crystal & symmetry & functional & valence-band separation E$_{v1}$ − E$_{v2}$ [eV] \\
\hline
Sn2Ta2O7 & Fd-3m & DFT-r2SCAN & 0.00 \\
K$_{5}$SiO$_{4}$(OH) & #12 & DFT-r2SCAN & 0.00 \\
BaAgScSe3 & Cmcm & r2SCAN+rVV10 & 0.04 \\
ordered Cs$_{0.5}$Rb$_{0.5}$GaBr$_{4}$ & #148 & r2SCAN+rVV10 & 0.00 \\